Simulation summary

Calculations on cation-ordered rock-salt Li₃NbO₄ with r²SCAN yield a stiffness matrix element C11 of 156 GPa, a stiffness matrix element C12 of 78.3 GPa and a stiffness matrix element C44 of 90.5 GPa. With r²SCAN+U, we obtain for LaMgFeSnO6 (space group Pc) a stiffness matrix element C44 of 76.0 GPa, a stiffness matrix element C55 of 84.5 GPa, a stiffness matrix element C66 of 72.6 GPa, a stiffness matrix element C15 of 1.6 GPa, a stiffness matrix element C25 of 2.6 GPa and a stiffness matrix element C35 of -6.7 GPa.